* Heusler YAg2In(111) slab, outermost layer Ag, subsurface In and, on the other side, outermost layer Y, subsurface Ag: r2SCAN meta-GGA mean surface energy 1.16 J/m², mean tensile surface stress averaged over directions 2.0 N/m
* half-Heusler TaCoSn(311) slab (space group No. 216), outermost layer Sn, subsurface Ta and, on the other side, outermost layer Co, subsurface Ta: r2SCAN meta-GGA mean surface energy 2.78 J/m², mean tensile surface stress averaged over directions 1.6 N/m
* silver zinc indium telluride (AgZnInTe3) (space group No. 8), (112) facet, outermost layer AgZnInTe3, subsurface AgZnInTe3: r2SCAN+rVV10 mean surface energy 0.41 J/m², mean tensile surface stress averaged over directions 0.4 N/m
* GdFe4B (space group P6/mmm), (0001) surface, ending in GdFe2 over 3 Fe and, on the other side, ending in 3 Fe over GdB2: r2SCAN meta-GGA mean surface energy 2.33 J/m², mean tensile surface stress averaged over directions 0.4 N/m
* neodymium gold germanide (NdAu2Ge2) (space group No. 139), (101) facet, outermost layer Au, subsurface Ge and, on the other side, outermost layer Nd, subsurface Au: r2SCAN meta-GGA mean surface energy 0.98 J/m², mean tensile surface stress averaged over directions 0.9 N/m
* Fe3Al (space group Fm-3m), (111) surface, ending in half a plane of Fe over Fe and Fe and, on the other side, ending in half a plane of Fe over Al: r2SCAN meta-GGA mean surface energy 2.39 J/m², mean tensile surface stress averaged over directions 1.6 N/m
* Ba-In-Ga compound Ba5InGa2 (space group No. 140), (101) facet, outermost layer Ba, subsurface In and, on the other side, outermost layer Ga, subsurface Ba: r2SCAN meta-GGA mean surface energy 0.47 J/m², mean tensile surface stress averaged over directions 0.1 N/m
* lanthanum tungsten oxide (La2WO6) (space group No. 31), (100) facet, outermost layer 2 O, subsurface O, La and W and, on the other side, outermost layer 2 O, subsurface La2WO2: r2SCAN meta-GGA mean surface energy 1.01 J/m², filled surface states above valence top 0.34 eV, mean tensile surface stress averaged over directions 0.2 N/m